Compound, Method, DMFT gap in the paramagnetic phase [eV], Mass renormalisation factor within DMFT, DMFT Sommerfeld coefficient per mole of formula units [mJ/(mol K²)], Instantaneous local moment from dynamical mean-field theory [μB], Long-time μ_loc (DMFT) [μB], measured
FeSi-type cobalt monosilicide, "r2SCAN+DMFT at 600 K with a fixed double counting, paramagnetic", 0.0, 1.28, 0.9, 1.279, 0.07, Sommerfeld coefficient 1.3 mJ/(mol K²)